Calculated properties

compound, theory, work of separation [J/m²], shortest distance across [Å], interface dipole [eV]
orthorhombic Ag3PSe4(010)/InSe(0001) [P-6m2], r2SCAN+rVV10, 0.26, 3.52, 0.12